DFT results

r2SCAN predicts that rhombohedral Sr3CdPtO6 (R-3c, #167) (at 300 K) has a frequency below which heat is carried (50%) of 62 cm-1 and a frequency below which heat is carried (90%) of 165 cm-1.
r2SCAN predicts that rhombohedral Y6UO12 (R-3, #148) (at 300 K) has a frequency below which heat is carried (50%) of 60 cm-1 and a frequency below which heat is carried (90%) of 173 cm-1.
r2SCAN+U predicts that orthorhombic MgFeScO4 (Imma, #74) (at 600 K) has a frequency below which heat is carried (50%) of 89 cm-1 and a frequency below which heat is carried (90%) of 239 cm-1.
r2SCAN gives CaMn2P2 (P-3m1) (at 600 K) a frequency below which heat is carried (50%) of 72 cm-1 and a frequency below which heat is carried (90%) of 141 cm-1.
r2SCAN predicts that orthorhombic Ca2BiO2(AsO4) (Cmc2_1, #36) (at 300 K) has a frequency below which heat is carried (50%) of 45 cm-1 and a frequency below which heat is carried (90%) of 314 cm-1.
r2SCAN predicts that tetragonal BiCu3S4 (I-42m, #121) (at 300 K) has a frequency below which heat is carried (50%) of 34 cm-1 and a frequency below which heat is carried (90%) of 96 cm-1.
r2SCAN predicts that tetragonal Ag2GaAlS4 (I-4, #82) (at 300 K) has a frequency below which heat is carried (50%) of 33 cm-1 and a frequency below which heat is carried (90%) of 121 cm-1.
r2SCAN gives sulvanite-type copper niobium selenide (at 300 K) a frequency below which heat is carried (50%) of 29 cm-1 and a frequency below which heat is carried (90%) of 71 cm-1.
r2SCAN gives YScGe2O7 (C2) (at 300 K) a frequency below which heat is carried (50%) of 74 cm-1.
r2SCAN+rVV10 gives tetragonal Cu4ZrTe4 (I-42m, #121) (at 300 K) a frequency below which heat is carried (50%) of 33 cm-1 and a frequency below which heat is carried (90%) of 67 cm-1.
r2SCAN+U gives Ba3Nb2MoO9 (P-3m1) (at 300 K) a frequency below which heat is carried (50%) of 67 cm-1 and a frequency below which heat is carried (90%) of 239 cm-1.
r2SCAN gives tetragonal Zn2SnGeAs4 (I-4, #82) (at 300 K) a frequency below which heat is carried (50%) of 42 cm-1 and a frequency below which heat is carried (90%) of 101 cm-1.
r2SCAN predicts that CaCuO2 (Cmmm) (at 600 K) has a frequency below which heat is carried (50%) of 115 cm-1 and a frequency below which heat is carried (90%) of 333 cm-1.
r2SCAN+rVV10 predicts that orthorhombic Sr3CaSe4 (Cmmm, #65) (at 600 K) has a frequency below which heat is carried (50%) of 59 cm-1 and a frequency below which heat is carried (90%) of 112 cm-1.
r2SCAN gives hexagonal Ta5N6 (P6_3/mcm, #193) (at 300 K) a frequency below which heat is carried (50%) of 116 cm-1 and a frequency below which heat is carried (90%) of 178 cm-1.
r2SCAN gives hexagonal Nb5N6 (P6_3/mcm, #193) (at 600 K) a frequency below which heat is carried (50%) of 137 cm-1 and a frequency below which heat is carried (90%) of 263 cm-1.
r2SCAN+U gives monoclinic Ga2VMoO6 (C2/c, #15) (at 600 K) a frequency below which heat is carried (50%) of 63 cm-1 and a frequency below which heat is carried (90%) of 198 cm-1.
r2SCAN predicts that InAl2F9 (P321) (at 300 K) has a frequency below which heat is carried (50%) of 63 cm-1 and a frequency below which heat is carried (90%) of 308 cm-1.
r2SCAN gives orthorhombic PtSiS (Pca2_1, #29) (at 300 K) a frequency below which heat is carried (50%) of 78 cm-1 and a frequency below which heat is carried (90%) of 111 cm-1.
r2SCAN predicts that monoclinic niobium dioxide (C2, #5) (at 600 K) has a frequency below which heat is carried (50%) of 65 cm-1 and a frequency below which heat is carried (90%) of 233 cm-1.
r2SCAN+U gives pyrochlore Hg2Ni2OF6 (at 300 K) a frequency below which heat is carried (50%) of 40 cm-1 and a frequency below which heat is carried (90%) of 255 cm-1.
r2SCAN+rVV10 predicts that Cs3Nb2Cl9 (P63/mmc) (at 300 K) has a frequency below which heat is carried (50%) of 26 cm-1 and a frequency below which heat is carried (90%) of 64 cm-1.
r2SCAN+rVV10 gives tetragonal ZnInAlTe4 (I-4, #82) (at 600 K) a frequency below which heat is carried (50%) of 30 cm-1 and a frequency below which heat is carried (90%) of 58 cm-1.
r2SCAN predicts that orthorhombic MgUB2O7 (Pbcm, #57) (at 600 K) has a frequency below which heat is carried (50%) of 53 cm-1 and a frequency below which heat is carried (90%) of 247 cm-1.